* Co2 Ge4 Lu1 Y1 (Pmma, No. 51): r2SCAN formation enthalpy -0.56 eV per atom
* B2 Ba3 O9 W1 (Cm, No. 8): r2SCAN formation enthalpy -2.90 eV per atom